{"compound": "La2Be2O5 (lanthanum beryllium oxide)", "space_group": "C2/c, No. 15", "method": "DFT (r2SCAN)", "electron Frohlich coupling": 5.19, "electron polaron binding [meV]": 308, "hole Frohlich coupling": 4.58, "hole polaron binding [meV]": 269, "mean longitudinal polar phonon [meV]": 55}
{"compound": "PdSeO3", "space_group": "C2/m", "method": "r2SCAN+rVV10 and r2SCAN", "electron Frohlich coupling": 1.02, "electron polaron binding [meV]": 61, "electron polaron mass [m_e]": 1.5, "mean longitudinal polar phonon [meV]": 61}
{"compound": "Na4Li5(BO3)3", "space_group": "C2/c, No. 15", "method": "DFT (r2SCAN)", "electron Frohlich coupling": 3.78, "electron polaron binding [meV]": 219, "electron polaron mass [m_e]": 1.4, "mean longitudinal polar phonon [meV]": 55}
{"compound": "Ba3LaRhO6 (barium lanthanum rhodium oxide)", "space_group": "R-3c, No. 167", "method": "DFT (r2SCAN)", "electron Frohlich coupling": 3.72, "electron polaron binding [meV]": 182, "electron polaron mass [m_e]": 4.6, "hole Frohlich coupling": 5.35, "hole polaron binding [meV]": 269, "mean longitudinal polar phonon [meV]": 47}
{"compound": "BaAu2O2", "space_group": "I41/amd", "method": "DFT (r2SCAN)", "electron Frohlich coupling": 1.90, "electron polaron binding [meV]": 39, "electron polaron mass [m_e]": 0.51, "hole Frohlich coupling": 2.89, "hole polaron binding [meV]": 61, "hole polaron mass [m_e]": 2.1}
{"compound": "Cs2Mo3O9(TeO3)", "space_group": "P63, No. 173", "method": "DFT (r2SCAN)", "electron Frohlich coupling": 5.01, "electron polaron binding [meV]": 274, "mean longitudinal polar phonon [meV]": 53}
{"compound": "Sr3MoO6 (strontium molybdenum oxide)", "space_group": "C2/m, No. 12", "method": "DFT (r2SCAN)", "electron Frohlich coupling": 4.21, "electron polaron binding [meV]": 226, "electron polaron mass [m_e]": 3.9, "hole Frohlich coupling": 6.28, "mean longitudinal polar phonon [meV]": 50}
{"compound": "SrS3 (strontium sulfide)", "space_group": "Aea2, No. 41", "method": "r2SCAN+rVV10 and r2SCAN", "electron Frohlich coupling": 3.07, "electron polaron binding [meV]": 53, "electron polaron mass [m_e]": 1.7, "hole Frohlich coupling": 2.60, "hole polaron binding [meV]": 46, "hole polaron mass [m_e]": 1.2}
{"compound": "YBiV2O8 (yttrium bismuth vanadium oxide)", "space_group": "I-4m2, No. 119", "method": "DFT (r2SCAN)", "electron Frohlich coupling": 3.72, "electron polaron binding [meV]": 203, "electron polaron mass [m_e]": 3.7, "hole Frohlich coupling": 3.50, "hole polaron binding [meV]": 190, "hole polaron mass [m_e]": 3.0}
{"compound": "Ti(TeO3)2", "space_group": "P21/c, No. 14", "method": "DFT (r2SCAN)", "electron Frohlich coupling": 2.82, "electron polaron binding [meV]": 172, "electron polaron mass [m_e]": 1.6, "hole Frohlich coupling": 4.95, "hole polaron binding [meV]": 315}
{"compound": "BaCa6O(PO4)4", "space_group": "R-3m, No. 166", "method": "DFT (r2SCAN)", "electron Frohlich coupling": 3.43, "electron polaron binding [meV]": 191, "electron polaron mass [m_e]": 1.3, "mean longitudinal polar phonon [meV]": 53}
{"compound": "Ba2SrWO6 (barium strontium tungsten oxide)", "space_group": "R-3, No. 148", "method": "DFT (r2SCAN)", "electron Frohlich coupling": 3.23, "electron polaron binding [meV]": 190, "electron polaron mass [m_e]": 1.9, "mean longitudinal polar phonon [meV]": 56}
{"compound": "ZrMoO5", "space_group": "C2/c", "method": "DFT (r2SCAN)", "electron Frohlich coupling": 4.85, "electron polaron binding [meV]": 270, "mean longitudinal polar phonon [meV]": 51}
{"compound": "SnSe (tin selenide)", "space_group": "P21/m, No. 11", "method": "r2SCAN+rVV10 and r2SCAN", "electron Frohlich coupling": 0.535, "electron polaron binding [meV]": 11, "electron polaron mass [m_e]": 0.22, "hole Frohlich coupling": 0.357, "hole polaron binding [meV]": 7.4, "hole polaron mass [m_e]": 0.14}
{"compound": "Sr6P3N", "space_group": "R-3, No. 148", "method": "r2SCAN+rVV10 and r2SCAN", "electron Frohlich coupling": 0.873, "electron polaron binding [meV]": 31, "electron polaron mass [m_e]": 0.30, "hole Frohlich coupling": 2.99, "hole polaron binding [meV]": 109, "hole polaron mass [m_e]": 5.6}
{"compound": "sillenite Bi12SiO20", "method": "DFT (r2SCAN)", "electron Frohlich coupling": 2.95, "electron polaron binding [meV]": 115, "electron polaron mass [m_e]": 1.2, "hole Frohlich coupling": 6.57, "mean longitudinal polar phonon [meV]": 37}
{"compound": "PtCr2O8", "space_group": "C2/m", "method": "r2SCAN+rVV10 and r2SCAN", "electron Frohlich coupling": 0.547, "electron polaron binding [meV]": 55, "electron polaron mass [m_e]": 1.3, "hole Frohlich coupling": 0.855, "hole polaron binding [meV]": 86, "hole polaron mass [m_e]": 2.7}
{"compound": "thortveitite-type Sc2Si2O7", "method": "DFT (r2SCAN)", "electron Frohlich coupling": 3.70, "electron polaron binding [meV]": 336, "electron polaron mass [m_e]": 4.9, "hole Frohlich coupling": 5.46, "hole polaron binding [meV]": 512, "mean longitudinal polar phonon [meV]": 86}
{"compound": "Hf3GeO8", "space_group": "P-43m, No. 215", "method": "DFT (r2SCAN)", "electron Frohlich coupling": 2.97, "electron polaron binding [meV]": 223, "electron polaron mass [m_e]": 3.0, "hole Frohlich coupling": 5.21, "hole polaron binding [meV]": 407, "mean longitudinal polar phonon [meV]": 72}
{"compound": "Be2SiO4", "space_group": "R-3", "method": "DFT (r2SCAN)", "electron Frohlich coupling": 1.49, "electron polaron binding [meV]": 189, "electron polaron mass [m_e]": 0.68, "hole Frohlich coupling": 3.69, "hole polaron binding [meV]": 482}
{"compound": "anatase HfO2", "method": "DFT (r2SCAN)", "electron Frohlich coupling": 1.92, "electron polaron binding [meV]": 166, "electron polaron mass [m_e]": 0.96, "mean longitudinal polar phonon [meV]": 85}
{"compound": "HgCd2S3 (mercury cadmium sulfide)", "space_group": "Cc, No. 9", "method": "r2SCAN+rVV10 and r2SCAN", "electron Frohlich coupling": 0.524, "electron polaron binding [meV]": 15, "electron polaron mass [m_e]": 0.12, "hole Frohlich coupling": 1.34, "hole polaron binding [meV]": 38, "hole polaron mass [m_e]": 1.0}
{"compound": "ZnGa2Se3S", "space_group": "P1, No. 1", "method": "DFT (r2SCAN)", "electron Frohlich coupling": 0.457, "electron polaron binding [meV]": 15, "electron polaron mass [m_e]": 0.20, "hole Frohlich coupling": 0.984, "hole polaron binding [meV]": 32, "hole polaron mass [m_e]": 0.85}
{"compound": "CdInAsS", "space_group": "R3m, No. 160", "method": "r2SCAN+rVV10 and r2SCAN", "electron Frohlich coupling": 0.176, "electron polaron binding [meV]": 5.8, "electron polaron mass [m_e]": 0.064, "hole Frohlich coupling": 0.453, "hole polaron binding [meV]": 15, "hole polaron mass [m_e]": 0.50}
{"compound": "KBrO3", "space_group": "R3m, No. 160", "method": "DFT (r2SCAN)", "electron Frohlich coupling": 3.95, "electron polaron binding [meV]": 132, "electron polaron mass [m_e]": 2.0, "hole Frohlich coupling": 5.64, "mean longitudinal polar phonon [meV]": 32}
{"compound": "HfSeS", "space_group": "P3m1, No. 156", "method": "r2SCAN+rVV10 and r2SCAN", "electron Frohlich coupling": 1.46, "electron polaron binding [meV]": 42, "electron polaron mass [m_e]": 0.83, "hole Frohlich coupling": 1.11, "hole polaron binding [meV]": 31, "hole polaron mass [m_e]": 0.51}
{"compound": "rhombohedral β-CuSCN", "method": "DFT (r2SCAN)", "electron Frohlich coupling": 1.20, "electron polaron binding [meV]": 22, "electron polaron mass [m_e]": 1.5, "hole Frohlich coupling": 0.903, "hole polaron binding [meV]": 17, "hole polaron mass [m_e]": 1.1}
{"compound": "brannerite-type MgV2O6", "space_group": "C2/m, No. 12", "method": "DFT (r2SCAN)", "electron Frohlich coupling": 3.38, "electron polaron binding [meV]": 275, "hole Frohlich coupling": 2.88, "hole polaron binding [meV]": 242, "hole polaron mass [m_e]": 4.3, "mean longitudinal polar phonon [meV]": 80}
{"compound": "CsI2Br", "space_group": "Pnma, No. 62", "method": "r2SCAN+rVV10 and r2SCAN", "electron Frohlich coupling": 4.14, "electron polaron binding [meV]": 54, "electron polaron mass [m_e]": 3.9, "hole Frohlich coupling": 8.22, "mean longitudinal polar phonon [meV]": 12}
{"compound": "Pb2ZrTiO6 (lead zirconium titanium oxide)", "space_group": "P4mm, No. 99", "method": "DFT (r2SCAN)", "electron Frohlich coupling": 3.32, "electron polaron binding [meV]": 187, "hole Frohlich coupling": 2.13, "hole polaron binding [meV]": 118, "hole polaron mass [m_e]": 0.92, "mean longitudinal polar phonon [meV]": 54}
{"compound": "Sr2Ca(BO3)2", "space_group": "C2/m, No. 12", "method": "DFT (r2SCAN)", "electron Frohlich coupling": 3.18, "electron polaron binding [meV]": 177, "electron polaron mass [m_e]": 1.2, "hole Frohlich coupling": 6.07, "mean longitudinal polar phonon [meV]": 53}
{"compound": "Na2PbP2O7", "space_group": "P-1, No. 2", "method": "DFT (r2SCAN)", "electron Frohlich coupling": 5.76, "hole Frohlich coupling": 10.7, "mean longitudinal polar phonon [meV]": 43}